Calculated properties

At the HSE06 level, NbHf3Ta4C4 in P1, no. 1 shows a calculated band gap of 0.00 eV. At the vdW-DF-cx level, Zr2TiPtSe8 in P2/m (at 2 GPa) shows a calculated band gap of 0.00 eV. According to r2SCAN, AuRuTi4 in P4/mmm, no. 123 (lattice parameters set to Zr4RuAu values) has a calculated band gap of 0.00 eV. According to HISS, Li4CuNBr2 in Immm has a calculated band gap of 2.87 eV. At the mBEEF level, AuSrTeF in P4/nmm, no. 129 shows a calculated band gap of 1.02 eV. According to r2SCAN, PtBa2Si in Amm2, no. 38 has a calculated band gap of 0.00 eV. According to HSE06, PbMn2O6 in P-31m has a calculated band gap of 2.25 eV. At the HSE06 level, Sc6GeTe3Se2 in C2/m, no. 12 shows a calculated band gap of 0.00 eV. At the r2SCAN+rVV10 level, Bi2SiSe5 in P21/c, no. 14 shows a calculated band gap of 1.54 eV. According to PBEsol+DMFT, V5Se4 in I4/m, no. 87 has a calculated band gap of 0.00 eV. According to an optimally tuned hybrid with spin-orbit coupling, AlCuTeSe in Cc, no. 9 has a calculated band gap of 2.31 eV. According to r2SCAN+SOC, In5NP2As2 in R3m, no. 160 has a calculated band gap of 0.00 eV. At the HSE06 level, NpBaLiO5 in C2/c, no. 15 shows a calculated band gap of 3.04 eV. At the r2SCANh level, SnBiSbTe4 in P21/m shows a calculated band gap of 0.88 eV. According to HSE06, Ga2HgPo4 in I-4, no. 82 has a calculated band gap of 0.36 eV. At the PBEsol level, chalcopyrite InCuS2 in I-42d, no. 122 (-3% biaxial (100) strain at constant perpendicular cell length) (remark: doubtful: the gap is so narrow that the bands may be crossed or inverted) shows a calculated band gap of 0.14 eV. Experiment gives unstrained InCuS2 (chalcopyrite, I-42d) a band gap of 1.53 eV (300 K). According to r2SCANh, perovskite GaLuO3 has a calculated band gap of 5.71 eV. According to SOGGA, HgSn2PbTe4 in P2/m, no. 10 has a calculated band gap of 0.00 eV. At the SCAN level, Zn4Mg2Se4STe in P1, no. 1 shows a calculated band gap of 2.20 eV. According to r2SCAN, ZnPd2Mg7 in P3m1, no. 156 has a calculated band gap of 0.00 eV. At the HSE06 level, Rb2BaCr3F12 in R-3m shows a calculated band gap of 0.00 eV. At the r2SCAN level, AlTi2HfB in P4/mmm, no. 123 shows a calculated band gap of 0.00 eV. At the r2SCAN level, Fe6MnB2 in Immm, no. 71 shows a calculated band gap of 0.00 eV. At the HSE06 level, Rb2AuCl in Fm-3m (on the lattice of Cs2AuCl) shows a calculated band gap of 3.82 eV.